DFT results

TiRhCoZn [F-43m], (110) surface, 6.2 Å film; DFT (PBEsol); N(E) within ~0.2 eV of E_F 0.655 states/eV per atom
ScPt2Sn [Cmcm, no. 63]; DFT-LDA (remark: doubtful); N(E) within ~0.2 eV of E_F 0.409 states/eV per atom
HfTa2S2Se4 [P3m1, no. 156]; r2SCAN+rVV10; N(E) within ~0.2 eV of E_F 0.597 states/eV per atom
Co2Fe3 [C2/m], +2.4% biaxial strain in the (001) plane; N12; N(E) within ~0.2 eV of E_F 0.891 states/eV per atom; spin polarisation of the electronic states near the Fermi level -64.88 %; largest atomic spin magnetic moment 2.522 μ_B; elastic strain energy 13.12 meV per atom; ⟨σ_∥⟩ (tension positive) 8.415 GPa
CoCu4 [R-3m]; DFT (r2SCAN); N(E) within ~0.2 eV of E_F 0.420 states/eV per atom; spin polarisation of the electronic states near the Fermi level -33.48 %; largest atomic spin magnetic moment 1.933 μ_B
SrAuPtSi2 [I-4m2, no. 119]; hybrid DFT (HSE06); N(E) within ~0.2 eV of E_F 0.363 states/eV per atom; Hill shear modulus 47.19 GPa; polycrystalline Young's modulus (Hill) 123.0 GPa; elastic stiffness coefficient c11 175.2 GPa; elastic stiffness coefficient c12 54.23 GPa; elastic stiffness coefficient c13 77.13 GPa
Zr3Au [P4/mmm, no. 123], lattice fixed to that of Nb3Au; MS-PBEl; N(E) within ~0.2 eV of E_F 1.152 states/eV per atom; mean magnitude of the group velocity on the Fermi surface 3.496 10⁵ m/s
AsTe2 [P-3m1], (11-20) surface, 14.5 Å film; DFT (r2SCAN); N(E) within ~0.2 eV of E_F 0.529 states/eV per atom
Ba2IrCu [R3m], at 2 GPa; HSE03+SOC; N(E) within ~0.2 eV of E_F 0.337 states/eV per atom
ScAlSi2 [P-3m1, no. 164]; r2SCAN-L; N(E) within ~0.2 eV of E_F 0.256 states/eV per atom
Y2ZrC3 [P-3m1, no. 164], lattice fixed to that of Y2ZrN3; DFT (r2SCAN); N(E) within ~0.2 eV of E_F 0.551 states/eV per atom
HfFeRhAl [F-43m]; DFT-LDA; N(E) within ~0.2 eV of E_F 0.096 states/eV per atom